Simulation summary

Compound	Symmetry	Functional	Result
SrAg5Al2	Immm	r²SCAN	calculated band gap 0.00 eV
RbBa(BF4)F2	P1	r2SCAN shifted to the HSE06 gap	refractive index at long wavelengths 1.44; electronic permittivity 2.07; refractive index at 589 nm 1.44; birefringence at long wavelengths 0.012; birefringence at 589 nm 0.013; Abbe number 110